DFT results

- Y2Ru2Ga2C (C2/m): DFT (r2SCAN) interband ε2 at 0.5 eV 32, interband ε2 at 0.75 eV 27, interband ε2 at 1 eV 22, interband ε2 at 1.25 eV 18, interband ε2 at 1.5 eV 20, interband ε2 at 2 eV 20
- NaBaPt2Pb4 (Amm2): DFT (r2SCAN) optical dielectric constant (real part, 633 nm) 3.5, ε″(633 nm) 16
- Li2SnSe3 (Cc), CB electrons: HSE06 + SOC Seebeck coefficient (1e+18 cm⁻³ doping, 900 K) -564 uV/K, Seebeck coefficient (1e+19 cm⁻³ doping, 900 K) -369 uV/K, Seebeck coefficient (1e+20 cm⁻³ doping, 900 K) -202 uV/K, Seebeck coefficient (1e+21 cm⁻³ doping, 900 K) -93 uV/K
- NiSn(SO4)2 (C2/m): r2SCAN+U net magnetic moment μ 0.0 μB per atom
- DyFeB4 (P2/m): r2SCAN+DMFT at 600 K with a fixed double counting, paramagnetic, from the conductivity under 0.5 eV effective plasma frequency ωp from the DMFT optical spectral weight below 0.5 eV 3.29 eV
- KMoPO5Cl (P4/nmm), Si-on-P substitution (SiP), 1/4 substitution: r2SCAN+D3(BJ)-ATM energy of substitution -0.9 eV
- YGaGe (I41md): DFT (r2SCAN) density of states at the Fermi level 0.25 per eV per atom
- Ag3(NO3)2(N3) (Cmc2_1): DFT (r2SCAN) avg. Bader vol. (Ag) 18.9 Å³, avg. Bader vol. (N) 8.7 Å³, avg. Bader vol. (O) 13.1 Å³
- NiVO3 (P-1): r2SCAN+U elastic stiffness C44 92.8 GPa, elastic stiffness C55 89.5 GPa, elastic stiffness C66 103 GPa, elastic stiffness C14 -1.6 GPa, elastic stiffness C15 -12.3 GPa, elastic stiffness C16 0.7 GPa
- Rh4NiZnIn2 (P4/mmm), neutral In monovacancy (VIn) (site 1 of 2), periodic cell with 32 atoms: DFT (r2SCAN) avg. 1NN radial relaxation around the defect (+ outward, − inward) -0.118 Å, greatest distance moved by any host atom 0.118 Å
- δ-Ni2Si(101)/tetragonal SrGa4(101) junction: r2SCAN+rVV10 work of interfacial separation 2.93 J/m², minimum atom–atom distance between film and substrate 2.30 Å, ΔΦ (Ni2Si relative to SrGa4) 0.756 eV
- CaZnTi2O6 (C2/c): DFT (r2SCAN) shear modulus 38.2 GPa, Young's modulus E 100 GPa, ν 0.31, D_calc 3.61 g/cm3, bulk modulus (K) 87.5 GPa, elastic anisotropy index Aᵁ 0.61
- NaBH4 (P4_2/nmc): DFT (r2SCAN) polycrystalline shear modulus G 12.2 GPa, isotropic Young's modulus 31.0 GPa, isotropic Poisson ratio ν 0.268
- Co2Ge (Pnma), temp. 600 K: DFT (r2SCAN) phonon frequency at which cumulative κ_lat reaches 50% of the total 85 cm^-1, phonon frequency at which cumulative κ_lat reaches 90% of the total 216 cm^-1
- Ag3(AsF6)F6 (P-1): r2SCAN shifted to the HSE06 gap long-wavelength refractive index 2.28, ε∞ 5.21, birefringence Δn at long wavelengths 0.982, Δn(589 nm) 0.914, photon energy hν at the 1 per micron onset of direct absorption 1.68 eV, computed blueshift of the absorption onset from the bandgap 0.11 eV
- RbHS3 (P2_1): r2SCAN+rVV10 volume per atom 24 Å³ per atom
- SnSbSe3 (P21/m): r2SCAN+rVV10 ΔEf -0.3 eV per atom
- ZnTi(BO3)2 (P2_1/c), Ti on the Zn site (TiZn): r2SCAN with HSE06 band edges (remark: further charges may be stable) PL FWHM (300 K, hole capture, initial charge +1) 0.68 eV
- BaLa3Cr3TiO12 (Pmmm): r2SCAN+U energy above the ground-state hull 26 meV per atom, D_calc 6.61 g/cm3
- Ca2Hf7O16 (P-31m): hybrid DFT (HSE06) computed smallest valence-to-conduction band separation at the same k-point 5.55 eV, computed Eg^SOC 5.55 eV
- MnO (R-3m): hybrid DFT (HSE06) computed band gap 3.0 eV; vs lab value: MnO (Fm-3m): band gap 3.6 eV (298 K)
- Pb3CrO6 (Cmc2_1): DFT (r2SCAN) shear modulus 9 GPa, Young's modulus E 26 GPa
- Ca2ZrO4 (Pbam), interstitial O: r2SCAN with HSE06 band edges (remark: further charges may be stable) number of unpaired electrons in the +1 charge state 1, number of unpaired electrons in the 0 charge state 0.00, number of unpaired electrons in the -1 charge state 1, number of unpaired electrons in the -2 charge state 0.00
- Li2Pt (P6/mmm): DFT (r2SCAN) partial DOS of Pt 5d states at EF per eV and Pt atom 0.21